Task: estimate the r²SCAN result for SrYS2 [P4/mmm, #123].
Answer: field gradient Vzz (Sr) 0.53 ×10²¹ V/m², field gradient's asymmetry (Sr) 0.00, quadrupole coupling size (Sr) 3.92 MHz, highest NQR line (Sr) 0.653 MHz, field gradient Vzz (Y) -0.06 ×10²¹ V/m² and field gradient's asymmetry (Y) 0.00

Task: estimate the r2SCAN+rVV10 result for Fr4PoS [P4/mmm, #123].
Answer: field gradient Vzz (Fr) 10.4 ×10²¹ V/m², field gradient's asymmetry (Fr) 0.30, field gradient Vzz (Po) 5.15 ×10²¹ V/m², field gradient's asymmetry (Po) 0.00, field gradient Vzz (S) -0.40 ×10²¹ V/m² and field gradient's asymmetry (S) 0.00

Q: What does r2SCAN+U give for TlBa2Cu2AmO7 [Pmm2, #25]?
A: The field gradient Vzz (Tl) is -41.3 ×10²¹ V/m², the field gradient's asymmetry (Tl) is 0.74, the field gradient Vzz (Ba) is -5.19 ×10²¹ V/m², the field gradient's asymmetry (Ba) is 0.19, the quadrupole coupling size (Ba) is 29.6 MHz and the highest NQR line (Ba) is 14.9 MHz.

Task: estimate the r²SCAN result for Li2SrGeSe4 [I-42m, #121].
Answer: field gradient Vzz (Se) 33.0 ×10²¹ V/m² and field gradient's asymmetry (Se) 0.10

Q: What does r2SCAN+rVV10 give for Ba2AuAt [R-3m, #166]?
A: The field gradient Vzz (Ba) is -4.74 ×10²¹ V/m², the field gradient's asymmetry (Ba) is 0.00, the quadrupole coupling size (Ba) is 27.1 MHz, the highest NQR line (Ba) is 13.5 MHz, the field gradient Vzz (At) is 11.4 ×10²¹ V/m² and the field gradient's asymmetry (At) is 0.00.

Task: estimate the r²SCAN result for Ti2TaFe3 [P4/mmm, #123].
Answer: field gradient Vzz (Ti) 0.09 ×10²¹ V/m², field gradient's asymmetry (Ti) 0.00, quadrupole coupling size (Ti) 0.555 MHz, highest NQR line (Ti) 0.119 MHz, field gradient Vzz (Ta) 7.90 ×10²¹ V/m² and field gradient's asymmetry (Ta) 0.00

Q: What does r²SCAN give for YRu2Ge2B [P4/mmm, #123]?
A: The field gradient Vzz (Ge) is 3.17 ×10²¹ V/m², the field gradient's asymmetry (Ge) is 0.00, the quadrupole coupling size (Ge) is 15.0 MHz, the highest NQR line (Ge) is 2.51 MHz, the field gradient Vzz (B) is 1.48 ×10²¹ V/m² and the field gradient's asymmetry (B) is 0.00.

Q: What does r2SCAN+rVV10 give for AgCuZnSiTe4 [I-4, #82]?
A: The field gradient Vzz (Te) is 41.4 ×10²¹ V/m² and the field gradient's asymmetry (Te) is 0.51.

Task: estimate the r2SCAN+rVV10 result for Cs2O2 [Immm].
Answer: field gradient Vzz (Cs) 1.36 ×10²¹ V/m², field gradient's asymmetry (Cs) 0.21, quadrupole coupling size (Cs) 0.113 MHz, highest NQR line (Cs) 0.024 MHz, field gradient Vzz (O) 29.1 ×10²¹ V/m² and field gradient's asymmetry (O) 0.06

Q: What does r²SCAN give for Nb6NiRu [Pm-3]?
A: The field gradient Vzz (Nb) is 12.4 ×10²¹ V/m², the field gradient's asymmetry (Nb) is 0.46, the quadrupole coupling size (Nb) is 95.8 MHz, the highest NQR line (Nb) is 15.7 MHz, the field gradient Vzz (Ni) is 0.00 ×10²¹ V/m² and the field gradient Vzz (Ru) is 0.00 ×10²¹ V/m².

Task: estimate the r2SCAN+rVV10 result for C10H16BrCuN4S2 [C2/c, #15].
Answer: field gradient Vzz (Cu) 7.92 ×10²¹ V/m², field gradient's asymmetry (Cu) 0.53, quadrupole coupling size (Cu) 42.1 MHz, highest NQR line (Cu) 22.0 MHz, field gradient Vzz (S) 22.0 ×10²¹ V/m² and field gradient's asymmetry (S) 0.52

Q: What does r²SCAN give for Rb3TeO3F3 [R3, #146]?
A: The field gradient Vzz (F) is 13.4 ×10²¹ V/m² and the field gradient's asymmetry (F) is 0.02.

Q: What does r2SCAN+rVV10 give for K2UBr6 [P-31m, #162]?
A: The field gradient Vzz (K) is 0.69 ×10²¹ V/m², the field gradient's asymmetry (K) is 0.00, the quadrupole coupling size (K) is 1.01 MHz, the highest NQR line (K) is 0.505 MHz, the field gradient Vzz (Br) is 8.26 ×10²¹ V/m² and the field gradient's asymmetry (Br) is 0.05.

Q: What does r2SCAN+rVV10 give for α-lithium amidoborane (LiBNH5)?
A: The field gradient Vzz (Li) is -0.23 ×10²¹ V/m², the field gradient's asymmetry (Li) is 0.30, the quadrupole coupling size (Li) is 0.221 MHz, the highest NQR line (Li) is 0.112 MHz, the field gradient Vzz (B) is 0.25 ×10²¹ V/m² and the field gradient's asymmetry (B) is 0.85.

Q: What does r²SCAN give for Zr2Ni3AgAl2 [P3m1]?
A: The field gradient Vzz (Ag) is -5.86 ×10²¹ V/m² and the field gradient's asymmetry (Ag) is 0.00.

Q: What does r²SCAN give for SrRh2Si2 [Fddd]?
A: The field gradient Vzz (Sr) is 4.27 ×10²¹ V/m², the field gradient's asymmetry (Sr) is 0.38, the quadrupole coupling size (Sr) is 31.5 MHz, the highest NQR line (Sr) is 5.19 MHz, the field gradient Vzz (Rh) is 1.34 ×10²¹ V/m² and the field gradient's asymmetry (Rh) is 0.76.